GeZr (F-43m); HSE06; computed lowest direct bandgap 0.549 eV
K₃LaSe₆Y₂ (C2/m); r2SCAN+rVV10; avg. Bader vol. (K) 21.4 Å3; avg. Bader vol. (La) 21.9 Å3; avg. Bader vol. (Y) 15.5 Å3; avg. Bader vol. (Se) 39.8 Å3